Computed values

We ran r²SCAN+U on LiLa2FeO6 (space group R-3) and found that its mean atomic volume is 11.3 Å³ per atom.
When PbCaZnS3 (space group Cmcm) is calculated with r2SCAN meta-GGA, the mean atomic volume is 23.4 Å³ per atom.